Crystal, Symmetry, Theory, Unit-cell volume (20 atoms) [Å³]
CdZn4S5, I-4m2, DFT (PBE), 425.4